When Ga1 Ti2 in P63/mmc, No. 194 is calculated with r2SCAN0, the Ti spin moment is 1.49 μ_B.